First-principles data

At the r2SCAN level, tetragonal Sm$_{2}$NiGa$_{9}$Ge$_{2}$ (space group P4/nmm) shows a states at the Fermi level of 0.22 per eV per atom.

At the r²SCAN+U+rVV10 shifted to the HSE06 gap level, RbPbMn2Cl8 (space group P-3) shows a refractive index at long wavelengths of 2.50, an electronic permittivity of 6.24, a refractive index at 589 nm of 1.75, a birefringence at long wavelengths of 0.405, a birefringence at 589 nm of 0.281 and an onset of direct absorption at 1 per μm of 0.77 eV.

At the HSE06 level, tetragonal Al$_{3}$PtAu$_{2}$ (space group P4/mmm) shows a lowest optical phonon at the zone centre (negative if imaginary) of 32.22 cm⁻¹.

At the r2SCAN level, La3Rh2Cu2Si4 (space group Immm) shows an interband ε2 (0.5 eV) of 65, an interband ε2 (0.75 eV) of 45, an interband ε2 (1 eV) of 30, an interband ε2 (1.25 eV) of 25, an interband ε2 (1.5 eV) of 18 and an interband ε2 (2 eV) of 13.

According to r²SCAN+rVV10 shifted to the HSE06 gap, beta-HfNBr has a refractive index at long wavelengths of 2.33, an electronic permittivity of 5.43, a refractive index at 589 nm of 2.41, a birefringence at long wavelengths of 0.033, a birefringence at 589 nm of 0.043 and a Abbe number of 25.

According to r²SCAN+rVV10, orthorhombic CsPd$_{2}$Cl$_{5}$ (space group Pnma) has a mean Bader charge (Cs) of 0.88 e, a mean Bader charge (Pd) of 0.66 e and a mean Bader charge (Cl) of -0.44 e.

According to r2SCAN, tetragonal Hf$_{2}$Ni$_{2}$InBi (space group I$\bar{4}$2d) has a shear modulus of 74.8 GPa, a Young's modulus of 188 GPa, a Poisson ratio of 0.25, a density of 11.4 g/cm³, a hydrostatic bulk modulus of 127 GPa and a universal anisotropy index of 0.05.

At the HSE06 level, Ca3InN3 (space group Cmcm) shows an electronic permittivity of 6.21, a refractive index of 2.49, a birefringence of 0.514, a reflectance below the gap of 0.183 and an electronic polarisability of 18.1 Å³ per formula unit.

According to r2SCAN, Ca3SiO (space group Pm-3m) has a bulk over shear modulus of 1.18, a longitudinal sound speed of 7.31 km/s, a transverse sound speed of 4.62 km/s, a mean sound speed of 5.08 km/s, a Debye temperature of 551 K and a minimum lattice thermal conductivity of 1.2 W/(m K).

According to r2SCAN, B1 HoN has a static dielectric constant of 102.0.

According to r2SCAN, rhombohedral Sc$_{6}$WO$_{12}$ (space group R$\bar{3}$) has an electron Frohlich coupling of 6.41, a hole Frohlich coupling of 3.15, a hole polaron binding of 258 meV and a mean longitudinal polar phonon of 79 meV.

At the r2SCAN level, H at an interstitial site in amorphous hafnium-silicon-oxygen (16.7 at.% Hf, 16.7 at.% Si and 66.7 at.% O) (site average at E$_{F}$ = E$_{v}$, μ from the H$_{2}$ molecule) (remark: the same calculation in HSE06 failed its lab check; a learned potential made the glass) shows a formation energy (charge +1) of -2.65 eV, a formation energy (charge 0) of 1.61 eV and a formation energy (charge -1) of 3.62 eV.

According to r²SCAN+rVV10, triclinic C$_{18}$H$_{33}$N$_{3}$O$_{5}$ (space group P1) has an energy above hull of 161 meV/atom, a cohesive energy of 4.41 eV/atom and a density of 1.25 g/cm³.

According to r²SCAN+D3(BJ), trigonal ReSSe (space group P3m1) (remark: without LO-TO splitting) has a highest zone-center phonon of 390 cm-1.

At the HSE06 level, Fe7InCN (space group F-43m) shows a magnetic moment of 1.87 μB/atom.

According to r2SCAN, trigonal PbSi$_{2}$CGe$_{2}$ (space group P3m1) (biaxially strained by +1% in the (11$\bar{2}$0) plane) has a lowest optical phonon at the zone centre (negative if imaginary) of 60.55 cm⁻¹.

At the r²SCAN with spin–orbit coupling level, holes in monoclinic SiSe$_{2}$ (space group P2$_{1}$/c) shows a Seebeck coefficient at 300 K (doping 1e+18 per cm³) of 716 μV/K, a Seebeck coefficient at 300 K (doping 1e+19 per cm³) of 518 μV/K, a Seebeck coefficient at 300 K (doping 1e+20 per cm³) of 320 μV/K and a Seebeck coefficient at 300 K (doping 1e+21 per cm³) of 127 μV/K.

According to r²SCAN+rVV10, rhombohedral Pb$_{4}$GeTeS$_{4}$ (space group R3m) has an energy above hull of 52 meV/atom, a cohesive energy of 3.65 eV/atom, a density of 7.27 g/cm³ and a formation energy with spin-orbit coupling of -0.428 eV/atom.

At the r2SCAN level, monoclinic Mg$_{2}$Pd$_{4}$Sn$_{3}$ (space group C2/m) shows an interband ε2 (0.5 eV) of 67, an interband ε2 (0.75 eV) of 42, an interband ε2 (1 eV) of 31, an interband ε2 (1.25 eV) of 17, an interband ε2 (1.5 eV) of 14 and an interband ε2 (2 eV) of 15.

At the MN15-L level, tetragonal CaMgSe$_{2}$ (space group P4/mmm) shows a calculated smallest direct gap of 2.652 eV.

At the HSE06 with spin–orbit coupling level, holes in monoclinic PbTi$_{3}$O$_{7}$ (space group P2$_{1}$/m) shows a highest power factor over relaxation time (300 K) of 11 ×10¹⁰ W/(m K² s), a highest power factor over relaxation time (600 K) of 19 ×10¹⁰ W/(m K² s) and a highest power factor over relaxation time (900 K) of 23 ×10¹⁰ W/(m K² s).

According to r2SCAN, Sr2Al3Si4 (space group Cmce) has a resistivity times mean free path along worst axis of 56.9 ×10⁻¹⁶ Ω m².

At the r2SCAN level, the (001) surface of LaGaSe2 (space group Cmcm) (8.4 Å film) shows a surface energy of 1.00 J/m2.

According to r²SCAN+D3(BJ), a neutral Te-on-Se antisite (next to 3 Hf) in HfZrSe2Te2 (space group P-3m1) (48-atom cell) has a density of states within about 0.4 eV of the Fermi level of 0.157 states/eV per atom.